AsIn₃PSb in P3m1, trigonal
functional: GGA-PBEsol
volume of the unit cell (12 atoms): 349.0 Å³

N₂Zn₃ in C2/m, monoclinic
functional: HSE06
volume of the unit cell: 250.6 Å³
number of atoms in the cell: 20
volume per atom: 12.53 Å³

Au₅Mn₂Pd₅ in C2/m, monoclinic
functional: r²SCAN
volume of the unit cell (Z = 2): 383.3 Å³

BaSeF in C2/m
functional: r²SCAN+rVV10
volume of the unit cell (Z = 4): 289.9 Å³
volume per atom: 24.16 Å³

CCo₂NiSc in P4/mmm, tetragonal
functional: r²SCAN
volume of the unit cell (5 atoms): 54.87 Å³

Pb₆S₅Se in P3̄m1, trigonal
functional: GGA-PBEsol
volume of the unit cell: 312.2 Å³
number of atoms in the cell: 12
volume per atom: 26.02 Å³

GaKO₂ in P6₃/mmc, hexagonal
functional: r²SCAN+D3(BJ)-ATM
volume of the unit cell (8 atoms): 95.55 Å³

Hf₂InNi₄Zn in P3̄m1, trigonal
functional: MACE-MPA-0 (machine-learned potential)
volume of the unit cell (8 atoms): 121.8 Å³

Al₄B₁₄Ba₆O₃₃ in P1̄, triclinic
functional: vdW-DF3-opt2
volume of the unit cell: 1423 Å³
number of formula units Z: 2

P₂TaV₃ in I4mm, tetragonal
functional: MS-B86bl
volume of the unit cell: 160.9 Å³
number of formula units Z: 2

InPd₆V in P4/mmm, tetragonal
functional: r²SCAN+rVV10
volume of the unit cell: 120.2 Å³
number of formula units Z: 1
volume per atom: 15.02 Å³

Co₁₃Ni₃ in Amm2, orthorhombic
functional: r²SCAN
volume of the unit cell: 339.8 Å³
number of formula units Z: 2

La₆PSb₃Se₂ in C2/m, monoclinic
functional: MACE-MPA-0 (machine-learned potential)
volume of the unit cell (24 atoms): 756.1 Å³
volume per atom: 31.50 Å³

As₂OSr₄ in I4/mmm, tetragonal
functional: GGA-PBE
volume of the unit cell (14 atoms): 392.5 Å³

Na4FePtO6 in C2
functional: r²SCAN+U
volume of the unit cell (24 atoms): 265.7 Å³
volume per atom: 11.07 Å³

Cr₂NiSn₂ in Pnma, orthorhombic
functional: GGA-PBE
volume of the unit cell (Z = 4): 341.8 Å³